compound & space group & method & unit cell volume [Å³] & number of formula units Z \\
\hline
monoclinic MgZn$_2$HgSTe$_3$ & #6 & TPSSh & 232.7 & 1 \\